DFT results

Q: What does r2SCAN and r2SCAN+rVV10 give for HgCd2S3 (Cmc21) (remark: signs depend on the cell's orientation)?
A: The ionic Pockels tensor component r33^ion is 4.32 pm/V, the ionic Pockels tensor component r23^ion is -2.17 pm/V, the ionic Pockels tensor component r42^ion is -1.41 pm/V, the ionic Pockels tensor component r51^ion is -1.39 pm/V and the ionic Pockels tensor component r13^ion is -1.28 pm/V.

Task: estimate the r2SCAN shifted to the HSE06 gap result for Rh₅V₄Sb₅ (I4̄).
Answer: computed excess of the optical onset over the energy gap 0.22 eV, direct optical absorption onset E_onset at 10 μm⁻¹ 1.63 eV, linear absorption coefficient (direct transitions, 589 nm) 55 per μm and η_max of an ideal 0.5 μm thick solar cell (direct transitions only) 26.7 %

Q: What does r2SCAN+U+rVV10 give for Ni₃O₅H₄ (P3̄m1)?
A: The m_e* is 0.40 m0.

Q: What does r2SCAN meta-GGA give for Ir₇Ni₂Y₃ (R3̄m)?
A: The free-carrier plasma frequency is 3.03 eV, the root mean square (RMS) electron velocity on the Fermi surface is 2.58 ×10⁵ m/s, the interconnect figure of merit ρλ is 14.8 ×10⁻¹⁶ Ω m², the lowest plasma frequency ω_p is 2.82 eV, the highest plasma frequency ω_p in any direction is 3.12 eV and the product of bulk resistivity and mean free path (ρ_0λ) along the optimal axis is 13.7 ×10⁻¹⁶ Ω m².

Q: What does HSE06+SOC give for hole transport in KPO₃NH₃ (P2₁/c) (remark: The holes are so heavy that they may hop rather than move in bands, which the calculation assumes)?
A: The Seebeck coefficient α for a doping density of 1e+18/cm³ at 900 K is 843 uV/K, the Seebeck coefficient α for a doping density of 1e+19/cm³ at 900 K is 645 uV/K, the Seebeck coefficient α for a doping density of 1e+20/cm³ at 900 K is 446 uV/K and the Seebeck coefficient α for a doping density of 1e+21/cm³ at 900 K is 244 uV/K.

Q: What does r2SCAN meta-GGA give for Rh2TaIn (Pmmm)?
A: The g(E_F) is 0.61 per eV per atom.

Task: estimate the HSE06 hybrid DFT result for the (111̄) InAgSeS surface (Cc) (Ag-terminated, with S beneath, from the bulk band edges).
Answer: conduction band minimum below the vacuum level 4.96 eV

Q: What does r2SCAN meta-GGA give for Sr₂BN₂I (P2₁/m)?
A: The electron Fröhlich coupling constant is 2.05, the stabilisation energy of the electron polaron is 64 meV, the electron polaron effective mass is 0.54 m0, the Fröhlich α (holes) is 7.38 and the average longitudinal optical (LO) phonon energy is 31 meV.

Task: estimate the r2SCAN meta-GGA result for ordered In₀.₂₅Ga₀.₂₅Al₀.₅Sb (P4̄m2) (remark: without LO-TO splitting).
Answer: highest optical phonon frequency at Γ 329 cm⁻¹

Q: What does MACE-MPA-0 (machine-learned potential) give for ordered Ba₁.₅Ca₀.₅GeO₄ (P3̄m1) (remark: without LO-TO splitting)?
A: The highest optical phonon frequency at Γ is 760 cm⁻¹.

Q: What does r2SCAN+rVV10 give for cubic Ar(100)/monoclinic Al₂O₃(100)?
A: The W_sep is 0.148 J/m², the shortest nearest-neighbour distance across the interface is 3.36 Å and the interfacial dipole is -0.0967 eV.

Task: estimate the r2SCAN with hybrid band edges result for amorphous Al0.8B0.2O1.09N0.27 on GaN (remark: a learned potential made the glass; this method failed a lab check: barrier for electrons).
Answer: conduction band discontinuity ΔE_c (positive if higher in Al₀.₈B₀.₂O₁.₀₉N₀.₂₇) 2.617 eV

Q: What does r2SCAN meta-GGA give for Ga₂Ir₂BaB (P4/mmm)?
A: The interband ε_2 at 0.5 eV is 11, the interband ε_2 at 0.75 eV is 10, the interband ε_2 at 1 eV is 14, the interband ε_2 at 1.25 eV is 16, the interband ε_2 at 1.5 eV is 15 and the interband ε_2 at 2 eV is 17.

In the lab, unstrained GeO2 (rutile, P42/mnm) shows a highest zone-centre phonon of 870 cm⁻¹ (B2g Raman).
Task: estimate the r2SCAN meta-GGA result for alpha-cristobalite GeO₂ (P4₁2₁2) (+2.25% uniaxial strain along [100], other dimensions held) (remark: without LO-TO splitting).
Answer: highest optical phonon frequency at Γ 955 cm⁻¹

Q: What does r2SCAN meta-GGA give for NaY(PO4)F (C2/m)?
A: The r.m.s. amplitude of vibration of phosphorus parallel to the a axis at 298 K is 0.066 Å, the rms displacement of P along the b axis at 298 K is 0.067 Å, the rms thermal displacement of P atoms parallel to c at 298 K is 0.060 Å, the r.m.s. amplitude of vibration of oxygen parallel to the a axis at 298 K is 0.096 Å, the rms displacement of O along the b axis at 298 K is 0.103 Å and the rms thermal displacement of O atoms parallel to c at 298 K is 0.088 Å.

Task: estimate the r2SCAN+rVV10 result for AuTeSe₄ (C2/m).
Answer: CIELAB lightness L* 77, a* -2, CIELAB b* (+ yellow, − blue) -5 and CIELAB chroma C* 5

Q: What does AM05 give for Rh₃Mn₂Sb (P3̄m1) (+3% biaxial strain in the (0001) plane)?
A: The near-Fermi-level density of states (DOS, window half-width ≈ 0.2 eV) is 0.598 states/eV per atom, the electron spin polarization in an energy window around E_F is -2.75 % and the highest spin moment of any atom is 3.747 μ_B.

Q: What does DFT-LDA give for CrPb₂O₄ (I4/mmm)?
A: The near-Fermi-level density of states (DOS, window half-width ≈ 0.2 eV) is 0.410 states/eV per atom, the electron spin polarization in an energy window around E_F is 90.80 % and the highest spin moment of any atom is 1.769 μ_B.

Task: estimate the r2SCAN meta-GGA result for Zn₃BeSe₃Te (R3m).
Answer: lowest zone-centre optic mode frequency (negative when imaginary) 42.23 cm⁻¹

Q: What does r2SCAN+U give for Sr3BiFe2O9 (P-3m1)?
A: The average volume of strontium atoms by Bader partitioning is 16.2 Å³, the average volume of bismuth atoms by Bader partitioning is 11.6 Å³, the average volume of iron atoms by Bader partitioning is 6.9 Å³ and the average volume of oxygen atoms by Bader partitioning is 12.9 Å³.

Task: estimate the rVV10 result for C₅H₈BrIN₂OSe (P1̄).
Answer: lowest zone-centre optic mode frequency (negative when imaginary) 33.71 cm⁻¹

Q: What does HSE06 hybrid DFT give for MnSeO4 (Pnma)?
A: The computed energy band gap is 3.67 eV.

Q: What does r2SCAN meta-GGA give for MgGdB₅O₁₀ (P2₁/c)?
A: The valence-band hole effective mass at an angle of 4° to a is 11 m0, the effective hole mass parallel to b is 16 m0 and the m_h at 4° to the (001) plane normal is 21 m0.

Q: What does r2SCANh, of the electrons alone, at long wavelengths give for ordered Ga₀.₅Al₀.₅Sb₀.₇₅As₀.₂₅ (P4̄m2)?
A: The birefringence is 0.017 and the optical index n is 3.333.